Calculated properties

[r2SCAN+rVV10] orthorhombic Cu(H2PO2)2 (copper(II) hypophosphite) [Pbca, orthorhombic]: magnetic moment = 0.00 μB/formula unit
[r2SCAN meta-GGA] hexagonal TaFe2 [P63/mmc, hexagonal]: magnetic moment = 4.31 μB/formula unit
[GGA-PBE] YPt [Pm-3m]: magnetic moment = 0.00 μB/formula unit
[r2SCAN+D4] triclinic NH2Se3Br2 [P-1, triclinic]: magnetic moment = 0.00 μB/formula unit
[GGA-PBE] tetragonal Fe8Ni4P5 [I4/m, tetragonal] (remark: another spin order may be lower): magnetic moment = 9.28 μB/formula unit
[r2SCAN meta-GGA] Y13N15 [P4/nmm]: magnetic moment = 0.00 μB/formula unit
[DFT-LDA] hexagonal Ti2FeAl3 [P63/mmc, hexagonal]: magnetic moment = 0.00 μB/formula unit
[r2SCAN meta-GGA] trigonal Ba2CaMg2PbSb3 [P-3m1, trigonal]: magnetic moment = 0.00 μB/formula unit
[r2SCAN meta-GGA] monoclinic Cs2GaAlSe4 [C2, monoclinic]: magnetic moment = 0.00 μB/formula unit
[LDA+U+SOC] cubic MgGd3O [Pm-3m, cubic] (remark: not the ground state): magnetic moment = 21.92 μB/formula unit
[r2SCAN meta-GGA] Fe3Ni2 [P4/mmm]: magnetic moment = 9.78 μB/formula unit
[SOGGA] Mo3Mn3Ir3Si2Ge [Imm2] (remark: doubtful; another spin order may be lower): magnetic moment = 6.43 μB/formula unit
[PBE0] orthorhombic RbLuZnF6 [Pnma, orthorhombic]: magnetic moment = 0.00 μB/formula unit
[GGA-PBEsol] VO2F [Cc]: magnetic moment = 0.00 μB/formula unit
[DFT-LDA] MnNiS4 [C2/m] (remark: other calculations of this phase find no net moment): magnetic moment = 2.45 μB/formula unit
[r2SCAN+rVV10] Nd4ZnTe3 [Pm-3m] (remark: 4f moments left out): magnetic moment = 0.00 μB/formula unit
[r2SCAN+rVV10] breithauptite (nickel antimonide): magnetic moment = 0.00 μB/formula unit
[r2SCAN meta-GGA] rhombohedral Zn5O4 [R-3m, rhombohedral]: magnetic moment = 0.00 μB/formula unit
[WC] NaFeF3 [Cmcm] (remark: other calculations of this phase find no net moment): magnetic moment = 4.0 μB/formula unit
[r2SCAN meta-GGA] tetragonal V4Ru5In [P4/mmm, tetragonal]: magnetic moment = 2.12 μB/formula unit
[sX-LDA] cubic Cs2NpBr6 [Fm-3m, cubic] (remark: other calculations of this phase find no net moment): magnetic moment = 3.00 μB/formula unit
[GGA-PBEsol] tetragonal Ta2MnAu9 [P4/mmm, tetragonal] (remark: another spin order may be lower): magnetic moment = 5.18 μB/formula unit
[r2SCAN+rVV10] triclinic AgZn2O(BO3) [P1, triclinic]: magnetic moment = 0.00 μB/formula unit
[r2SCAN+U] triclinic Fe21Ga7O40 [P-1, triclinic]: magnetic moment = 41.00 μB/formula unit